Formula, Space group, System, Theory, VBM depth below vacuum [eV]
MgAg2GeS4, I-4, "(1 0 0) face, film 11.3 angstroms in thickness", HISS, 7.16
SrB2O4, Pbcn, (0 0 1) face, r2SCAN meta-GGA, 6.18
RbNa2NiO2, I4/mmm, "(1 0 0) face, RbNa2NiO2-terminated, with RbNa2NiO2 beneath, from the bulk band edges", r2SCAN meta-GGA, 2.32
TaVO5, P21/c, "(1 1 -2) face, terminated by 2 O, with a half-occupied layer of O and 2 V beneath, from the bulk band edges", HSE06 hybrid DFT, 10.25
Al2CS, I-42d, "(1 1 0) face, Al-terminated, with CS beneath, from the bulk band edges", HSE06 hybrid DFT, 6.32
Pb2CdO2I2, C2/m, "two-dimensional (2D) nanosheet, 2-layer", r2SCAN meta-GGA, 5.79
BaSn3O4, P-62c, "(11-20) face, terminated by a half-occupied layer of Sn, with a half-occupied layer of O, a half-occupied layer of Sn and BaO beneath, from the bulk band edges", HSE06 hybrid DFT, 4.43
CaReO4Cl·2H2O, Cmcm, "(0 0 1) face, terminated by 2 H, with 2 O beneath, from the bulk band edges", HSE06 hybrid DFT, 8.00
Ag2CdGeS4, I-42m, "(0 0 1) face, terminated by a half-occupied layer of Ag, with 2 S beneath, from the bulk band edges", HSE06 hybrid DFT, 5.71
LiGe2N3, Cmc21, "(100) surface, ending in N over Ge, from the bulk band edges", r2SCAN meta-GGA, 7.08
SnS2, -, "two-dimensional (2D) nanosheet, under an in-plane biaxial strain of -1.2%", HSE06@PBE, 7.27
Ca2W2N5, C2/m, "(1 1 0) face, film 14.0 angstroms in thickness", r2SCAN+SOC, 1.82
2H-CuScO2, -, "(10-10) face, CuO2-terminated, with 2 Sc beneath, from the bulk band edges", HSE06 hybrid DFT, 5.74
Sr8RhSi2O14, C2, "(2 0 -1) face, O-terminated, with SiO beneath, from the bulk band edges", HSE06 hybrid DFT, 5.67
CuAu-I ordered InGaAs2, P-4m2, "(112) surface, ending in As over InGa, from the bulk band edges", r2SCAN+rVV10, 5.01
Ag3Hg2In3Te8, P-4, "(1 1 0) face, Ag2In2Te4-terminated, with AgHg2InTe4 beneath, from the bulk band edges", HSE06 hybrid DFT, 5.34